Be<sub>2</sub>CuFe<sub>3</sub>Si<sub>2</sub> (P-4m2)
functional: r2SCAN
shear modulus: 103 GPa
Young's modulus (Y): 258 GPa

LaNi2Si2 (I4/mmm)
functional: PBE+SOC
calculated energy gap: 0.00 eV

NiAgF<sub>3</sub> (Cmcm)
functional: r2SCAN+U
calculated density: 6.15 g/cc
energy relative to the most stable decomposition products: -1 meV/atom

zinc-blende CoO (F-43m), element: Co
functional: PBEsol+U+V
mean Hubbard parameter U from linear-response calculations: 7.28 eV
mean linear-response V (metal–ligand): 1.03 eV
d-state share of the valence band edge calculated with PBEsol+U+V: 32 %

Ac<sub>2</sub>BaSi<sub>2</sub>O<sub>8</sub> (R-3m)
functional: HSE06
calculated energy gap: 5.92 eV

FeBrCl<sub>2</sub> (C2/m)
functional: r2SCAN+U
atomic volume: 26.1 Å³ per atom

HgCdS<sub>2</sub> (100) surface (Pmn2<sub>1</sub>), 12.7 Å thick
functional: r2SCAN
mean nearest-neighbor separation: 2.495 angstrom
separation of the film's two opposite outermost atomic planes: 10.70 angstrom
shortest interatomic distance d<sub>min</sub>: 2.393 angstrom

mixed-valence perovskite CsAuBr3
functional: an independent-particle absorption spectrum (r2SCAN+rVV10, shifted to HSE06's gap)
calculated energy of the absorption threshold above the fundamental gap: 0.05 eV

Rb2PdCl4 (P4/mmm)
functional: r2SCAN+rVV10
ΔE<sub>f</sub>: -1.67 eV atom⁻¹

RhAsSe (P2<sub>1</sub>3)
functional: r2SCAN
calculated density: 8.02 g/cc
energy relative to the most stable decomposition products: 10 meV/atom
cohesive energy of the solid: 4.28 eV atom⁻¹
observed: RhAsSe (pyrite-type derivative): density = 8.16 g/cm³ (298 K, X-ray density)

Ti<sub>2</sub>Sr<sub>2</sub>O<sub>5</sub> (P4<sub>2</sub>/mmc), wavelength: 633, thickness: 10
functional: r2SCAN, for the best-conducting or the mean polarisation
first plasmon energy E<sub>p</sub> (best-conducting or mean polarisation): 1.81 eV

GaS, free-standing 2D crystal, bilayer, parallel stacking, S over Ga
functional: PBE+D3(BJ)
interlayer binding energy E<sub>b</sub> of the two sheets: 0.279 J m-2

ThMn12-type Fe<sub>12</sub>Y
functional: r2SCAN
calculated density: 7.35 g/cc
energy relative to the most stable decomposition products: 33 meV/atom
cohesive energy of the solid: 4.60 eV atom⁻¹
density of states at the Fermi level: 0.64 per eV per atom

Be<sub>2</sub>TiC<sub>2</sub> (P-3m1)
functional: r2SCAN
calculated density: 3.67 g/cc
cohesive energy of the solid: 6.05 eV atom⁻¹
density of states at the Fermi level: 0.081 per eV per atom

BaAl2O4 (P6322)
functional: r2SCAN
calculated density: 4.06 g/cc
energy relative to the most stable decomposition products: -20 meV/atom
cohesive energy of the solid: 6.26 eV atom⁻¹
observed: BaAl2O4 (P63): density = 3.99 g/cm³

ilmenite-type PbCaO<sub>3</sub>
functional: r2SCAN
bulk modulus B<sub>0</sub>: 117 GPa